DFT results

ordered Hf<sub>0.75</sub>Zr<sub>0.25</sub>N in Pmmm / MACE-MPA-0 (machine-learned potential) / lowest q = 0 optical phonon frequency ν<sub>opt</sub> (minus sign if imaginary): 88.27 cm^-1
Au4 Ti1 in I4/m, +1.6% biaxial strain in the (110) plane / r2SCAN / lowest q = 0 optical phonon frequency ν<sub>opt</sub> (minus sign if imaginary): 64.03 cm^-1
Ti2HfBi in P4/mmm, on the lattice of Ti2TaBi / HSE06 / lowest q = 0 optical phonon frequency ν<sub>opt</sub> (minus sign if imaginary): 109.1 cm^-1
Se2 Zr3 in I4/mmm / r2SCAN+rVV10 / lowest q = 0 optical phonon frequency ν<sub>opt</sub> (minus sign if imaginary): 82.16 cm^-1
Cu1 Ru1 Zn2 in Fm-3m / PET-MAD-S 1.6 (machine-learned potential) / lowest q = 0 optical phonon frequency ν<sub>opt</sub> (minus sign if imaginary): 160.4 cm^-1
ordered ZnSi<sub>0.5</sub>Ge<sub>0.5</sub>Se<sub>3</sub> in R3 / rVV10 / lowest q = 0 optical phonon frequency ν<sub>opt</sub> (minus sign if imaginary): 59.90 cm^-1
BaAgGa3 in I4mm, +2.4% biaxial strain in the (001) plane / HSE06 / lowest q = 0 optical phonon frequency ν<sub>opt</sub> (minus sign if imaginary): 62.02 cm^-1
KAs4O6Br in P6/mmm / PBEsol / lowest q = 0 optical phonon frequency ν<sub>opt</sub> (minus sign if imaginary): 26.47 cm^-1